Calculated properties

BiCl6In [C2, monoclinic] by r2SCAN+rVV10 → distance between the nearest indium and chlorine atoms 2.53 Å, distance between the nearest bismuth and chlorine atoms 2.72 Å
BiP4Y5 [R-3m, rhombohedral] by DFT-r2SCAN → distance between the nearest yttrium and phosphorus atoms 2.80 Å, distance between the nearest yttrium and bismuth atoms 3.15 Å
AuCFeSc2 [P4/mmm, tetragonal] by DFT-r2SCAN → distance between the nearest iron and carbon atoms 1.85 Å, distance between the nearest scandium and carbon atoms 2.29 Å, distance between the nearest scandium and gold atoms 2.95 Å
B4La2Ru5 [Fmmm, orthorhombic] by DFT-r2SCAN → distance between the nearest ruthenium and boron atoms 2.13 Å, distance between the nearest lanthanum and ruthenium atoms 3.09 Å
AgBa3 [Cmcm, orthorhombic] by DFT-r2SCAN → distance between the nearest barium and silver atoms 3.42 Å
KAg2MnBr6 [P1] by r2SCAN+U+rVV10 → distance between the nearest manganese and bromine atoms 2.64 Å, distance between the nearest silver and bromine atoms 2.67 Å, distance between the nearest potassium and bromine atoms 3.21 Å
As4La8SSe3 [R-3m, rhombohedral] by r2SCAN+rVV10 → distance between the nearest lanthanum and arsenic atoms 3.02 Å, distance between the nearest lanthanum and sulfur atoms 3.05 Å, distance between the nearest lanthanum and selenium atoms 3.08 Å
Cu6MgSc5 [Immm, orthorhombic] by DFT-r2SCAN → distance between the nearest scandium and copper atoms 2.74 Å, distance between the nearest magnesium and copper atoms 2.84 Å
Mg30MnNiO32 [P4/mmm, tetragonal] by r2SCAN+U → distance between the nearest magnesium and oxygen atoms 2.05 Å, distance between the nearest nickel and oxygen atoms 2.07 Å, distance between the nearest manganese and oxygen atoms 2.15 Å
Bi2SbTi8 [C2/m, monoclinic] by DFT-r2SCAN → first-neighbor distance r(Ti–Ti) 2.74 Å, distance between the nearest titanium and antimony atoms 2.80 Å, distance between the nearest titanium and bismuth atoms 2.85 Å
Li3AuGa2 [I41/amd] by DFT-r2SCAN → distance between the nearest gold and gallium atoms 2.67 Å, distance between the nearest lithium and gold atoms 2.67 Å, distance between the nearest lithium and gallium atoms 2.67 Å
GaMg3Pd [Pm, monoclinic] by DFT-r2SCAN → distance between the nearest magnesium and gallium atoms 2.69 Å, distance between the nearest magnesium and palladium atoms 2.69 Å, distance between the nearest palladium and gallium atoms 2.69 Å
Ca8SbAs5 [I-4] by r2SCAN+rVV10 → distance between the nearest calcium and arsenic atoms 2.94 Å, distance between the nearest calcium and antimony atoms 3.11 Å
K2Th(BO3)2 [R-3m] by DFT-r2SCAN → distance between the nearest boron and oxygen atoms 1.38 Å, distance between the nearest thorium and oxygen atoms 2.30 Å, distance between the nearest potassium and oxygen atoms 2.91 Å
Ag2GeO6Te [R3, rhombohedral] by DFT-r2SCAN → distance between the nearest germanium and oxygen atoms 1.89 Å, distance between the nearest tellurium and oxygen atoms 1.93 Å, distance between the nearest silver and oxygen atoms 2.38 Å
La3Mg2Pt3 [P63/mcm, hexagonal] by DFT-r2SCAN → distance between the nearest lanthanum and platinum atoms 2.86 Å, first-neighbor distance r(Mg–Mg) 3.01 Å